DFT results

Task: estimate the r²SCAN result for Sc₅Sn₂Ge₂ (Cmce, #64).
Answer: E_hull 0.0 meV atom⁻¹, atomisation energy per atom 4.66 eV atom⁻¹, total DOS at the Fermi energy 0.35 per eV per atom, unrenormalized Sommerfeld coefficient γ0 7.29 mJ/(mol K²), crystallographic density Dx 5.09 g/cm^3 and spin-orbit-corrected formation energy per atom -0.833 eV atom⁻¹

Task: estimate the r²SCAN result for ZrNbPd₁₄ (P4/mmm, #123).
Answer: E_hull 40 meV atom⁻¹, atomisation energy per atom 4.71 eV atom⁻¹, total DOS at the Fermi energy 0.85 per eV per atom, unrenormalized Sommerfeld coefficient γ0 32.2 mJ/(mol K²) and crystallographic density Dx 11.34 g/cm^3

Task: estimate the r²SCAN result for Ba₂Sr₄Ca₅ (C2/m, #12).
Answer: E_hull 68 meV atom⁻¹, atomisation energy per atom 1.91 eV atom⁻¹, total DOS at the Fermi energy 0.89 per eV per atom, unrenormalized Sommerfeld coefficient γ0 23.2 mJ/(mol K²) and crystallographic density Dx 2.32 g/cm^3

Task: estimate the r²SCAN result for Y₅Cu₄Ga (P4/mmm, #123).
Answer: E_hull 39 meV atom⁻¹, atomisation energy per atom 4.21 eV atom⁻¹, total DOS at the Fermi energy 0.60 per eV per atom, unrenormalized Sommerfeld coefficient γ0 14.2 mJ/(mol K²) and crystallographic density Dx 6.02 g/cm^3

Task: estimate the r²SCAN result for Cr₅Se₆S₂ (P3̄m1, #164).
Answer: E_hull 41 meV atom⁻¹, atomisation energy per atom 3.78 eV atom⁻¹, total DOS at the Fermi energy 0.28 per eV per atom, unrenormalized Sommerfeld coefficient γ0 8.6 mJ/(mol K²) and crystallographic density Dx 5.13 g/cm^3

Q: What does r²SCAN give for La₃AlSi₂ (Pnma, #62)?
A: The E_hull is 32 meV atom⁻¹, the atomisation energy per atom is 4.81 eV atom⁻¹, the total DOS at the Fermi energy is 0.57 per eV per atom, the unrenormalized Sommerfeld coefficient γ0 is 8.10 mJ/(mol K²) and the crystallographic density Dx is 5.10 g/cm^3.

Task: estimate the r²SCAN result for YCoGa₃ (Pnma, #62).
Answer: E_hull 35 meV atom⁻¹, atomisation energy per atom 3.98 eV atom⁻¹, total DOS at the Fermi energy 0.43 per eV per atom, unrenormalized Sommerfeld coefficient γ0 5.05 mJ/(mol K²) and crystallographic density Dx 6.93 g/cm^3

Task: estimate the r²SCAN result for Sc5Se4S (I4/m).
Answer: E_hull 36 meV atom⁻¹, atomisation energy per atom 5.19 eV atom⁻¹, total DOS at the Fermi energy 0.38 per eV per atom, unrenormalized Sommerfeld coefficient γ0 8.9 mJ/(mol K²) and crystallographic density Dx 4.78 g/cm^3

Q: What does r²SCAN give for VMn₂Ni₉ (P4/mmm, #123)?
A: The E_hull is 9 meV atom⁻¹, the atomisation energy per atom is 4.62 eV atom⁻¹, the total DOS at the Fermi energy is 0.53 per eV per atom, the unrenormalized Sommerfeld coefficient γ0 is 15.1 mJ/(mol K²) and the crystallographic density Dx is 8.59 g/cm^3.

Q: What does r²SCAN give for LaPdCuAl₂ (P4/nmm, #129)?
A: The E_hull is 38 meV atom⁻¹, the atomisation energy per atom is 4.47 eV atom⁻¹, the total DOS at the Fermi energy is 0.67 per eV per atom, the unrenormalized Sommerfeld coefficient γ0 is 7.85 mJ/(mol K²) and the crystallographic density Dx is 6.30 g/cm^3.

Q: What does r²SCAN+U+rVV10 give for Rb₂CrI₆ (Fm3̄m, #225)?
A: The E_hull is 42 meV atom⁻¹, the total DOS at the Fermi energy is 0.69 per eV per atom, the unrenormalized Sommerfeld coefficient γ0 is 14.76 mJ/(mol K²), the crystallographic density Dx is 4.71 g/cm^3 and the spin-orbit-corrected formation energy per atom is -0.984 eV atom⁻¹.

Task: estimate the r²SCAN result for Zr₂Zn₂InAl (P6̄m2, #187).
Answer: E_hull 34 meV atom⁻¹, atomisation energy per atom 3.81 eV atom⁻¹, total DOS at the Fermi energy 0.34 per eV per atom, unrenormalized Sommerfeld coefficient γ0 4.80 mJ/(mol K²) and crystallographic density Dx 6.82 g/cm^3

Task: estimate the r²SCAN result for Fe₂Ni₈Sn (C2/m, #12).
Answer: E_hull 78 meV atom⁻¹, atomisation energy per atom 4.59 eV atom⁻¹, total DOS at the Fermi energy 0.71 per eV per atom, unrenormalized Sommerfeld coefficient γ0 18.4 mJ/(mol K²), crystallographic density Dx 9.13 g/cm^3 and spin-orbit-corrected formation energy per atom -0.065 eV atom⁻¹

Q: What does r²SCAN give for Ba3Ru4Ga4 (I-43m)?
A: The E_hull is 75 meV atom⁻¹, the atomisation energy per atom is 4.15 eV atom⁻¹, the total DOS at the Fermi energy is 0.30 per eV per atom, the unrenormalized Sommerfeld coefficient γ0 is 7.8 mJ/(mol K²) and the crystallographic density Dx is 7.33 g/cm^3.

Task: estimate the r²SCAN result for Hf₂TiNi₂Pd₂As₄ (Pm, #6).
Answer: E_hull 37 meV atom⁻¹, atomisation energy per atom 4.99 eV atom⁻¹, total DOS at the Fermi energy 0.10 per eV per atom, unrenormalized Sommerfeld coefficient γ0 2.6 mJ/(mol K²), crystallographic density Dx 9.50 g/cm^3 and spin-orbit-corrected formation energy per atom -0.772 eV atom⁻¹

Task: estimate the r²SCAN result for MoZn2 (Fd-3m).
Answer: E_hull 49 meV atom⁻¹, atomisation energy per atom 2.88 eV atom⁻¹, total DOS at the Fermi energy 0.33 per eV per atom, unrenormalized Sommerfeld coefficient γ0 2.31 mJ/(mol K²) and crystallographic density Dx 9.17 g/cm^3

Task: estimate the r²SCAN result for Hf₄MnIn (C2/c, #15).
Answer: E_hull 115 meV atom⁻¹, atomisation energy per atom 5.24 eV atom⁻¹, total DOS at the Fermi energy 0.84 per eV per atom, unrenormalized Sommerfeld coefficient γ0 11.82 mJ/(mol K²), crystallographic density Dx 11.62 g/cm^3 and spin-orbit-corrected formation energy per atom -0.061 eV atom⁻¹

Task: estimate the r²SCAN result for Cu₅Au₂Zn₅ (C2/m, #12).
Answer: E_hull 12 meV atom⁻¹, atomisation energy per atom 2.93 eV atom⁻¹, total DOS at the Fermi energy 0.26 per eV per atom, unrenormalized Sommerfeld coefficient γ0 7.3 mJ/(mol K²), crystallographic density Dx 10.73 g/cm^3 and spin-orbit-corrected formation energy per atom -0.135 eV atom⁻¹

Task: estimate the r²SCAN result for Ni₂AgAl₃ (P4/mmm, #123).
Answer: E_hull 73 meV atom⁻¹, atomisation energy per atom 4.29 eV atom⁻¹, total DOS at the Fermi energy 0.30 per eV per atom, unrenormalized Sommerfeld coefficient γ0 4.32 mJ/(mol K²) and crystallographic density Dx 6.42 g/cm^3

Task: estimate the r²SCAN result for Sr₂Ag₄Zn₃In (P4̄m2, #115).
Answer: E_hull 56 meV atom⁻¹, atomisation energy per atom 2.42 eV atom⁻¹, total DOS at the Fermi energy 0.48 per eV per atom, unrenormalized Sommerfeld coefficient γ0 11.3 mJ/(mol K²) and crystallographic density Dx 6.77 g/cm^3

Task: estimate the r²SCAN result for Pt₈CuGa₂ (C2/m, #12).
Answer: E_hull 79 meV atom⁻¹, atomisation energy per atom 5.31 eV atom⁻¹, total DOS at the Fermi energy 0.74 per eV per atom, unrenormalized Sommerfeld coefficient γ0 19.1 mJ/(mol K²), crystallographic density Dx 17.95 g/cm^3 and spin-orbit-corrected formation energy per atom -0.290 eV atom⁻¹

Task: estimate the r²SCAN result for Gd₂HgPb₃ (Cmmm, #65).
Answer: E_hull 0.0 meV atom⁻¹, atomisation energy per atom 3.34 eV atom⁻¹, total DOS at the Fermi energy 0.48 per eV per atom, unrenormalized Sommerfeld coefficient γ0 6.72 mJ/(mol K²), crystallographic density Dx 11.39 g/cm^3 and spin-orbit-corrected formation energy per atom -0.547 eV atom⁻¹

Q: What does r²SCAN give for ZrCoPtIn (F4̄3m, #216)?
A: The E_hull is 37 meV atom⁻¹, the atomisation energy per atom is 5.29 eV atom⁻¹, the total DOS at the Fermi energy is 0.27 per eV per atom, the unrenormalized Sommerfeld coefficient γ0 is 2.52 mJ/(mol K²), the crystallographic density Dx is 11.2 g/cm^3 and the spin-orbit-corrected formation energy per atom is -0.655 eV atom⁻¹.

Task: estimate the r²SCAN result for CoPd2Pt8 (C2/m).
Answer: E_hull 9 meV atom⁻¹, atomisation energy per atom 5.38 eV atom⁻¹, total DOS at the Fermi energy 1.22 per eV per atom, unrenormalized Sommerfeld coefficient γ0 31.8 mJ/(mol K²), crystallographic density Dx 18.53 g/cm^3 and spin-orbit-corrected formation energy per atom -0.066 eV atom⁻¹

Q: What does r²SCAN give for LaAgIn (P-6m2)?
A: The E_hull is 21 meV atom⁻¹, the atomisation energy per atom is 3.59 eV atom⁻¹, the total DOS at the Fermi energy is 0.58 per eV per atom, the unrenormalized Sommerfeld coefficient γ0 is 4.08 mJ/(mol K²) and the crystallographic density Dx is 7.53 g/cm^3.

Task: estimate the r²SCAN result for Ir₂B₃ (P6₃/mmc, #194).
Answer: E_hull 64 meV atom⁻¹, atomisation energy per atom 6.71 eV atom⁻¹, total DOS at the Fermi energy 0.21 per eV per atom, unrenormalized Sommerfeld coefficient γ0 2.50 mJ/(mol K²), crystallographic density Dx 13.63 g/cm^3 and spin-orbit-corrected formation energy per atom -0.135 eV atom⁻¹

Task: estimate the r²SCAN result for Mn₃S₄ (P1̄, #2).
Answer: E_hull 76 meV atom⁻¹, atomisation energy per atom 3.97 eV atom⁻¹, total DOS at the Fermi energy 0.10 per eV per atom, unrenormalized Sommerfeld coefficient γ0 1.68 mJ/(mol K²) and crystallographic density Dx 3.41 g/cm^3

Task: estimate the r²SCAN result for Ti₂Ta₈Ru (C2/m, #12).
Answer: E_hull 84 meV atom⁻¹, atomisation energy per atom 7.29 eV atom⁻¹, total DOS at the Fermi energy 1.16 per eV per atom, unrenormalized Sommerfeld coefficient γ0 30.2 mJ/(mol K²), crystallographic density Dx 14.33 g/cm^3 and spin-orbit-corrected formation energy per atom -0.088 eV atom⁻¹

Task: estimate the r²SCAN+rVV10 result for La8As3NTe4 (R-3m).
Answer: E_hull 76 meV atom⁻¹, atomisation energy per atom 5.41 eV atom⁻¹, total DOS at the Fermi energy 0.41 per eV per atom, unrenormalized Sommerfeld coefficient γ0 15.4 mJ/(mol K²), crystallographic density Dx 6.44 g/cm^3 and spin-orbit-corrected formation energy per atom -1.791 eV atom⁻¹

Task: estimate the r²SCAN result for BaAgF₆ (R3̄m, #166).
Answer: E_hull 11 meV atom⁻¹, atomisation energy per atom 3.51 eV atom⁻¹, total DOS at the Fermi energy 0.40 per eV per atom, unrenormalized Sommerfeld coefficient γ0 7.52 mJ/(mol K²) and crystallographic density Dx 5.04 g/cm^3

Task: estimate the r²SCAN result for MnPdAuZn (I4̄m2, #119).
Answer: E_hull 64 meV atom⁻¹, atomisation energy per atom 3.46 eV atom⁻¹, total DOS at the Fermi energy 0.41 per eV per atom, unrenormalized Sommerfeld coefficient γ0 3.88 mJ/(mol K²), crystallographic density Dx 11.66 g/cm^3 and spin-orbit-corrected formation energy per atom -0.418 eV atom⁻¹

Task: estimate the r²SCAN result for Y₂MnRu₃ (R3̄m, #166).
Answer: E_hull 0.0 meV atom⁻¹, atomisation energy per atom 5.37 eV atom⁻¹, total DOS at the Fermi energy 0.78 per eV per atom, unrenormalized Sommerfeld coefficient γ0 11.04 mJ/(mol K²) and crystallographic density Dx 8.32 g/cm^3